DFT results

Formula & Space group & Method & Result \\
\hline
Pd$_{3}$Cu$_{2}$Au$_{10}$ & Cm, No. 8 & r²SCAN & unit cell volume (30 atoms) 488.1 Å³ \\
WCoSi & F-43m & r²SCAN & unit cell volume (Z = 4) 168.2 Å³ \\
CaAl$_{2}$TiO$_{6}$ & R32, No. 155 & MACE-MPA-0 (machine-learned potential) & unit cell volume (hexagonal axes) 297.5 Å³; number of atoms in the cell 30 \\
D03 Fe$_{3}$Al & - & r2SCAN+rVV10 & unit cell volume (16 atoms) 191.8 Å³ \\
Zn2P2Se6 & P-31m & rev-vdW-DF2 & unit cell volume (Z = 1) 229.5 Å³ \\
Mg$_{5}$CrAs$_{4}$ & I2$_{1}$2$_{1}$2$_{1}$, No. 24 & r2SCAN+rVV10 & unit cell volume 1838 Å³; number of atoms in the cell 80 \\
Cs$_{5}$Cd$_{4}$As$_{2}$Te$_{2}$I$_{3}$ & P4/mmm, No. 123 & r2SCAN+rVV10 & cell volume V (16 atoms) 599.8 Å³ \\
GdN & Fm$\bar{3}$m, No. 225 & PBE0 & conventional cell volume 123.4 Å³; number of atoms in the cell 8 \\